DFT results

[r2SCAN with HSE06 band edges] Zr2N2Se (P63/mmc), Se vacancy, in the growth that favours it most (remark: further charges may be stable): defect formation enthalpy with the Fermi energy at midgap = 0.66 eV
[GFN1-xTB (tight binding)] CGe₃Si₂ (P3m1): mean density of states in a window of roughly ±0.4 eV centred on E_F = 0.197 states/eV per atom
[r²SCAN] C₂GdLiN₄ (P2₁/m): hole mass 9° off the bc-plane normal = 0.70 m_e, effective mass of holes in the b direction = 1.2 m_e, m_h* (9° from c) = 3.5 m_e
[DD-RSH-CAM] As₂GeK₂ (Ibam), arsenic monovacancy: charge-state transition level (+/2+) referenced to the VBM = 0.22 eV, charge-state transition level (+/2+) under the CBM = 1.74 eV, charge-state transition level (0/+) referenced to the VBM = 0.88 eV, charge-state transition level (0/+) under the CBM = 1.08 eV, charge-state transition level (-/0) referenced to the VBM = 1.13 eV, charge-state transition level (-/0) under the CBM = 0.83 eV
[HSE06] zinc blende AsB, silver interstitial migration, 1+ charge state: energy barrier for three-dimensional migration = 1.19 eV
[r²SCAN] SSnTe (I2₁2₁2₁), -1% axial strain in the [100] direction: lowest optical phonon frequency at Γ (imaginary shown as negative) = 14.75 cm-1
[G0W0 with spin-orbit coupling] Cd2AsI (I-42d): calculated bandgap energy = 1.5 eV
[r²SCAN] AgAu₂In₃Y₃ (P6̄2m): bulk elastic modulus = 88 GPa
[r²SCAN] AgAuCuZn (I4̄m2): Zn-site field-gradient asymmetry parameter = 0.00, Zn quadrupolar coupling magnitude = 0.450 MHz, highest NQR transition frequency for Zn = 0.135 MHz
[r²SCAN] AlCr₄Ti (F4̄3m): imaginary part of the interband dielectric function at 0.5 eV = 84, imaginary part of the interband dielectric function at 0.75 eV = 58, imaginary part of the interband dielectric function at 1 eV = 50, imaginary part of the interband dielectric function at 1.25 eV = 58, imaginary part of the interband dielectric function at 1.5 eV = 51, imaginary part of the interband dielectric function at 2 eV = 36
[r²SCAN] H₆LaNaNi (P3m1): effective mass of holes in the a–b plane = 1.9 m_e, m_h* along c = 2.8 m_e
[r2SCAN+rVV10 with HSE06 band edges] ordered Mg₀.₅Cd₀.₅Se (P4̄m2), lithium on the magnesium site (remark: further charges may be stable): ZPL energy for electron capture by the 0 charge state = 1.87 eV, structural relaxation energy after a defect of charge 0 captures an electron = 0.47 eV, average phonon energy ⟨ħω⟩ for electron trapping at a defect of charge 0 = 25 meV, lower bound to the Huang-Rhys S factor for electron capture at a centre in charge state 0 = 19.1, classical barrier for electron capture by multiphonon emission at a center of charge 0 = 1.03 eV, peak emission energy E_em for electron capture at charge 0 (if radiative) = 1.40 eV
[r2SCAN+rVV10 with HSE06 band edges] BeAl₂O₄(101) (olivine structure)/In(101) interface: n-type Schottky barrier = 4.11 eV
[WC] L12 Ag₃Au: mean density of states in a window of roughly ±0.4 eV centred on E_F = 0.276 states/eV per atom
[r2SCAN+rVV10] C7H8N2O3S (P-1): hole effective mass along a direction 8° from [111] = 20 m_e, hole effective mass along a direction 13° from [11̄0] = 27 m_e
[r2SCAN+U] Ca2FeIrO6 (P21/c): energy offset ΔE to the next same-spin valence band = 0.01 eV
[HSEsol] Ag2Hg3Ga2S2Cl6 (P-1): volume per atom = 27 Å³/atom
[r2SCAN+rVV10] CsLaTe₂ (R3̄m): E_hull = 0.0 meV atom⁻¹, E_coh = 4.26 eV atom⁻¹, mass per unit volume = 5.10 g/cm³, spin-orbit-corrected formation energy per atom = -1.754 eV atom⁻¹
[r2SCAN+rVV10] Ta₂O₅(110) (B-type pentoxide structure)/V(110) interface (remark: this method failed a lab check: a work of adhesion's change between two substrates): W_sep = 2.58 J/m2, W_ad (capped at 2γ_metal) = 2.58 J/m2, Young contact angle θ_Y = 97 degrees
[r2SCAN + spin-orbit coupling] GeIn₄Sb₂Te (I4̄2m), p-type conduction (remark: The undoped crystal's own electrons and holes change the coefficient by 10 μV/K or more up to 10¹⁹ per cm³ at 300 K, up to 10¹⁹ at 600 K and up to 10¹⁹ at 900 K, and the second set's often at heavier doping and lower temperature too. Those values, of which some even have their sign reversed, hang on the gap, and on giving electrons and holes the same relaxation time. r2SCAN usually makes a gap too narrow. HSE06 gives these bands a gap of 0.22 eV): peak relaxation-time-normalized power factor at 300 K = 4.4 ×10¹⁰ W/(m K² s), peak relaxation-time-normalized power factor at 600 K = 17 ×10¹⁰ W/(m K² s), peak relaxation-time-normalized power factor at 900 K = 35 ×10¹⁰ W/(m K² s)
[TPSS] Cd2SeTe (Pmn21), (110) surface, 8.0 Å film (remark: doubtful: it includes the strain energy of another functional's geometry): surface energy = 0.4 J/m2
[r2SCAN+U] Mn2Mo3O8 (P63mc): Mn root mean square displacement (1D RMSD) at 0 K = 0.042 Å, Mo root mean square displacement (1D RMSD) at 0 K = 0.030 Å, O root mean square displacement (1D RMSD) at 0 K = 0.053 Å
[r²SCAN] Ca₃Mg₂Zn₉ (Immm): hyperbolic spectral bandwidth Δ(ħω) = 0.00 eV, absorptive part ε_2 of the interband dielectric function averaged from 800 to 2500 nm = 48
[r²SCAN] HInTh (Cmcm): E_f = -0.6 eV atom⁻¹
[LDA] RbTi2(PO4)3 (R-3c): bulk elastic modulus = 129 GPa [lab value: bulk modulus = 104 GPa (R-3c, single crystal, high-pressure single-crystal XRD)]
[r²SCAN] Ca8IrSn2 (C2/m): DOS at the Fermi level = 0.47 per eV per atom
[r²SCAN] CNiY₂Zn (P4/mmm): abs. cross section per particle volume (small sphere in water, 400–700 nm) = 20 μm²/μm³, abs. cross section per particle volume (small sphere in water, 700–1350 nm) = 9.2 μm²/μm³
[r²SCAN] Y2CuGe3 (Fmmm): principal EFG component V_zz at the Cu site = -0.47 ×10²¹ V/m², Cu-site field-gradient asymmetry parameter = 0.82, Cu quadrupolar coupling magnitude = 2.52 MHz, highest NQR transition frequency for Cu = 1.39 MHz
[r²SCAN] Ca6InN5 (P63/mcm): mean net atomic charge of Ca from Bader analysis = 1.42 e, mean net atomic charge of In from Bader analysis = 1.00 e, mean net atomic charge of N from Bader analysis = -1.91 e
[r²SCAN] non-crystalline Zr₃₃.₃₃O₆₆.₆₇, gold interstitial, site-to-site average (remark: the same calculation in HSE06 failed its lab check; a learned potential made the glass): charge-state transition level (2+/3+) referenced to the VBM = 1.05 eV, charge-state transition level (+/2+) referenced to the VBM = 0.55 eV, charge-state transition level (0/+) referenced to the VBM = 3.00 eV, charge-state transition level (-/0) referenced to the VBM = 2.24 eV, charge-state transition level (+/3+) referenced to the VBM = 0.80 eV, charge-state transition level (-/+) referenced to the VBM = 2.62 eV
[r²SCAN] CuO₄₈P₁₆Sn₃Zn₄ (P1) (remark: the magnetic order is undecided): net spin moment = 0.0 μ_B/atom
[r²SCAN] Mg2Rh5SnB2 (P4/mbm): Drude plasma energy ħΩ_p = 2.73 eV, rms band velocity at the Fermi level = 4.28 ×10⁵ m/s, λ × ρ_0 = 31.8 ×10⁻¹⁶ Ω m², ħω_p,min = 2.45 eV, largest principal value of ω_p = 3.20 eV, resistivity × MFP along the best axis = 23.6 ×10⁻¹⁶ Ω m²